## NaTi2O4 [#62]
r2SCAN+U results
colour parameter L*: 41
CIE 1976 a* coordinate: 0.00
CIELAB yellow-blue coordinate b*: -6
C* (CIELAB color): 6

## columbite-type ZnV2O6
r²SCAN results
hull distance: 11 meV atom⁻¹
crystal binding energy relative to isolated atoms: 5.42 eV atom⁻¹
density: 4.84 g/cm³
experiment: ZnV2O6 (C2): density = 4.38 g/cm³ (single crystal, X-ray density)

## MnAlPb [#129]
PET-OMat-S (machine-learned potential) results
E_form: 0.1 eV atom⁻¹

## YNiSb [#216]
HSE06 + spin-orbit coupling results
σ/τ (undoped, 300 K): 0.0023 ×10¹⁸ per Ω m s
σ/τ (undoped, 600 K): 0.25 ×10¹⁸ per Ω m s
σ/τ (undoped, 900 K): 1.5 ×10¹⁸ per Ω m s

## YNb2Fe2 [#139]
r²SCAN results
yttrium 4d density of states at the Fermi energy per eV per yttrium atom: 0.31
niobium 4d density of states at the Fermi energy per eV per niobium atom: 0.40
iron 3d density of states at the Fermi energy per eV per iron atom: 0.60

## SrVO(PO4) [#15]
r2SCAN+U results
first-neighbor distance r(P–O): 1.55 angstrom
first-neighbor distance r(V–O): 1.85 angstrom
first-neighbor distance r(Sr–O): 2.41 angstrom

## beta-HgCrO4, neutral vacancy on the mercury sublattice, mercury chemical potential at its upper limit
r²SCAN results
defect formation energy: 3.6 eV

## LiGaCl4 [#82]
r2SCAN+rVV10 results
n-type DOS effective mass: 0.66 mₑ
CB effective density of states at room temperature: 1.3e+19 cm^-3
energy separation to the next conduction band: 1.80 eV
effective hole mass: 8.4 mₑ
hole DOS effective mass: 23 mₑ
Nv at room temperature: 2.8e+21 cm^-3